r2SCAN shifted to the HSE06 gap run on SnB₄S₇ (space group Pmn2₁) finished: refractive index at long wavelengths = 2.65, electronic permittivity = 7.05, refractive index at 589 nm = 2.81, birefringence at long wavelengths = 0.097, birefringence at 589 nm = 0.138, Abbe number = 14
r2SCAN run on quaternary Heusler MnCoNiSn finished: states at Fermi level with spin-orbit coupling = 0.23 per eV per atom
r2SCAN run on Ti₆FeGa₂ (space group P6̄2m) finished: states at the Fermi level per eV per atom of its element (Ti 3d) = 1.13, states at the Fermi level per eV per atom of its element (Fe 3d) = 0.58, states at the Fermi level per eV per atom of its element (Ga 4s) = 0.015, states at the Fermi level per eV per atom of its element (Ga 4p) = 0.20
ensemble Monte Carlo (on r2SCAN's valleys corrected by HSE06) run on Ag₂CdSiSe₃S (space group P1), bands: hse06, direction: fastest, kelvin: 300, field: 100, length: 50 finished: maximum drift velocity of electrons = 1.52 10⁷ cm/s, field at which electrons reach 90% of their maximum velocity = 29 kV/cm, field at the electrons' peak velocity = 38 kV/cm, fall of the electrons' velocity between the field of its maximum and twice that field = 32 %, drift velocity of electrons at 100 kV/cm = 0.85 10⁷ cm/s, mean energy of electrons at 100 kV/cm = 0.838 eV
PBEsol run on NiV2S4 (space group C2/m), on the lattice of NiAl2S4 finished: density of states within about 0.4 eV of the Fermi level = 0.842 states/eV per atom, shear modulus (Hill average) = 40.09 GPa, Young's modulus (Hill average) = 98.25 GPa, largest spin moment on one atom = 0.206 μB, Poisson's ratio (Hill average) = 0.225, longitudinal speed of sound in a polycrystal = 5.128 km/s
r2SCAN run on Gd₆MnSi₂S₁₄ (space group P3) finished: electrons per atom (filled shells, S 3p) = 4.7, band centre from the valence band top (filled shells, S 3p) = -2.91 eV
r2SCAN+rVV10 run on rubidium hexachloroplatinate(IV) (space group Fm3̄m), T = 300 K finished: frequency below which heat is carried in 100 nm grains (50%) = 40 cm-1, frequency below which heat is carried in 100 nm grains (90%) = 62 cm-1
r2SCAN+rVV10 run on PbO on WSe2 finished: binding energy = 13.4 meV/Å², spacing = 3.67 Å, interface dipole = -0.134 eV
r2SCAN run on CaNi₄Sn₂ (space group I4/mcm), 119Sn Mössbauer spectrum finished: isomer shift against CaSnO3 or SnO2 (Sn) = 1.46 mm/s, quadrupole splitting (Sn) = -1.05 mm/s, field gradient Vzz (Sn) = 12.0 ×10²¹ V/m², field gradient's asymmetry (Sn) = 0.56
r2SCAN run on Co8RhS8 (space group Fm-3m) finished: highest phonon frequency = 475 cm-1, mean phonon frequency = 281 cm-1, Debye temperature of the mean phonon frequency = 540 K, widest phonon gap = 30 cm-1, zero point energy = 52.3 meV/atom, isochoric specific heat at 298 K = 0.432 J/(g K)
r2SCAN run on TiCr₂B₄ (space group Immm) finished: quadrupole coupling size (Cr) = 8.20 MHz, highest NQR line (Cr) = 4.24 MHz
r2SCAN run on Ca₂CuZn (space group Amm2) finished: shear modulus = 15.9 GPa, Young's modulus = 41.7 GPa, Poisson ratio = 0.31, density = 3.48 g/cm³, hydrostatic bulk modulus = 36.4 GPa, universal anisotropy index = 0.58